| Formula | Symmetry | Functional | Layer spacing in the crystal [Å] | Shortest contact between layers [Å] |
|---|---|---|---|---|
| Ba2MgPd2Al | Ibam | r²SCAN+rVV10 | 8.71 | 4.28 |
| LiGa(NH2)4 | P2_1/c | r²SCAN+rVV10 | 6.01 | 2.16 |